With r2SCAN+rVV10, we obtain for SnBi2Te in P4/nmm a volume-normalized absorption cross section of a small nanosphere in water (400–700 nm) of 8.6 μm²/μm³ and a volume-normalized absorption cross section of a small nanosphere in water (700–1350 nm) of 2.1 μm²/μm³. With r²SCAN, we obtain for Nb2Zn2Al in Cmmm a volume-normalized absorption cross section of a small nanosphere in water (400–700 nm) of 14 μm²/μm³ and a volume-normalized absorption cross section of a small nanosphere in water (700–1350 nm) of 4.8 μm²/μm³. Calculations on Sr3Ag2Sn7 in P2/m with r²SCAN yield a volume-normalized absorption cross section of a small nanosphere in water (400–700 nm) of 19 μm²/μm³ and a volume-normalized absorption cross section of a small nanosphere in water (700–1350 nm) of 4.0 μm²/μm³. Calculations on ScTa3Ru4 in Pmmm with r²SCAN yield a volume-normalized absorption cross section of a small nanosphere in water (400–700 nm) of 8.0 μm²/μm³ and a volume-normalized absorption cross section of a small nanosphere in water (700–1350 nm) of 5.8 μm²/μm³. Calculations on Sc2Mg2Hf3 in Cmmm with r²SCAN yield a volume-normalized absorption cross section of a small nanosphere in water (400–700 nm) of 21 μm²/μm³ and a volume-normalized absorption cross section of a small nanosphere in water (700–1350 nm) of 4.2 μm²/μm³. With r²SCAN, we obtain for Ni2ZnAl in P4/mmm a volume-normalized absorption cross section of a small nanosphere in water (400–700 nm) of 28 μm²/μm³ and a volume-normalized absorption cross section of a small nanosphere in water (700–1350 nm) of 6.8 μm²/μm³. Calculations on HfRuAl in Cmcm with r²SCAN yield a volume-normalized absorption cross section of a small nanosphere in water (400–700 nm) of 14 μm²/μm³ and a volume-normalized absorption cross section of a small nanosphere in water (700–1350 nm) of 6.5 μm²/μm³. With r²SCAN, we obtain for ScHf2Ag in Pmma a volume-normalized absorption cross section of a small nanosphere in water (400–700 nm) of 16 μm²/μm³ and a volume-normalized absorption cross section of a small nanosphere in water (700–1350 nm) of 5.7 μm²/μm³. With r²SCAN, we obtain for Ba2Mg3AgSn4 in P-4m2 a volume-normalized absorption cross section of a small nanosphere in water (400–700 nm) of 13 μm²/μm³ and a volume-normalized absorption cross section of a small nanosphere in water (700–1350 nm) of 9.2 μm²/μm³. Calculations on Ca2MgRu2 in Immm with r²SCAN yield a volume-normalized absorption cross section of a small nanosphere in water (400–700 nm) of 12 μm²/μm³ and a volume-normalized absorption cross section of a small nanosphere in water (700–1350 nm) of 3.9 μm²/μm³. Calculations on YZrAl4 in F-43m with r²SCAN yield a volume-normalized absorption cross section of a small nanosphere in water (400–700 nm) of 11 μm²/μm³ and a volume-normalized absorption cross section of a small nanosphere in water (700–1350 nm) of 3.1 μm²/μm³. With r²SCAN, we obtain for SrNi2Rh in R-3m a volume-normalized absorption cross section of a small nanosphere in water (400–700 nm) of 14 μm²/μm³ and a volume-normalized absorption cross section of a small nanosphere in water (700–1350 nm) of 2.9 μm²/μm³. Calculations on Y3PtGe3 in C2/m with r²SCAN yield a volume-normalized absorption cross section of a small nanosphere in water (400–700 nm) of 13 μm²/μm³ and a volume-normalized absorption cross section of a small nanosphere in water (700–1350 nm) of 7.3 μm²/μm³. With r²SCAN, we obtain for Hf2Ni9As in P4/mmm a volume-normalized absorption cross section of a small nanosphere in water (400–700 nm) of 11 μm²/μm³ and a volume-normalized absorption cross section of a small nanosphere in water (700–1350 nm) of 2.7 μm²/μm³. With r²SCAN, we obtain for MgZrIr2 in P4/mmm a volume-normalized absorption cross section of a small nanosphere in water (400–700 nm) of 16 μm²/μm³ and a volume-normalized absorption cross section of a small nanosphere in water (700–1350 nm) of 4.3 μm²/μm³. With r²SCAN, we obtain for Sc3MgCu4 in R-3m a volume-normalized absorption cross section of a small nanosphere in water (400–700 nm) of 29 μm²/μm³ and a volume-normalized absorption cross section of a small nanosphere in water (700–1350 nm) of 6.2 μm²/μm³. Calculations on La3Cu4Zn7 in C2/m with r²SCAN yield a volume-normalized absorption cross section of a small nanosphere in water (400–700 nm) of 19 μm²/μm³ and a volume-normalized absorption cross section of a small nanosphere in water (700–1350 nm) of 4.1 μm²/μm³. Calculations on Sr2LaInO in P4/mmm with r2SCAN+rVV10 yield a volume-normalized absorption cross section of a small nanosphere in water (400–700 nm) of 24 μm²/μm³ and a volume-normalized absorption cross section of a small nanosphere in water (700–1350 nm) of 5.5 μm²/μm³. Calculations on ScMgAl4 in F-43m with r²SCAN yield a volume-normalized absorption cross section of a small nanosphere in water (400–700 nm) of 11 μm²/μm³ and a volume-normalized absorption cross section of a small nanosphere in water (700–1350 nm) of 4.1 μm²/μm³. Calculations on MnCoRh4Ga2 in P4/mmm with r²SCAN yield a volume-normalized absorption cross section of a small nanosphere in water (400–700 nm) of 13 μm²/μm³ and a volume-normalized absorption cross section of a small nanosphere in water (700–1350 nm) of 3.9 μm²/μm³. Calculations on Y2PtGa in P4/mmm with r²SCAN yield a volume-normalized absorption cross section of a small nanosphere in water (400–700 nm) of 18 μm²/μm³ and a volume-normalized absorption cross section of a small nanosphere in water (700–1350 nm) of 7.8 μm²/μm³. Calculations on YPd4In2Al in R-3m with r²SCAN yield a volume-normalized absorption cross section of a small nanosphere in water (400–700 nm) of 27 μm²/μm³ and a volume-normalized absorption cross section of a small nanosphere in water (700–1350 nm) of 4.6 μm²/μm³. With r²SCAN, we obtain for Y6P5 in C2/m a volume-normalized absorption cross section of a small nanosphere in water (400–700 nm) of 13 μm²/μm³ and a volume-normalized absorption cross section of a small nanosphere in water (700–1350 nm) of 8.1 μm²/μm³. With r2SCAN+rVV10, we obtain for TiSe2 in R-3m a volume-normalized absorption cross section of a small nanosphere in water (400–700 nm) of 16 μm²/μm³ and a volume-normalized absorption cross section of a small nanosphere in water (700–1350 nm) of 3.9 μm²/μm³.